Within r2SCAN meta-GGA, the (130) surface of La3AlO6 [Cmc21] (ending in O over La) is found to have a theoretical E_gap at the surface of 3.44 eV.
Within r2SCAN meta-GGA, the (10-2) surface of YP5 [P21/m] (ending in half a plane of P over YP2) is found to have a theoretical E_gap at the surface of 0.04 eV.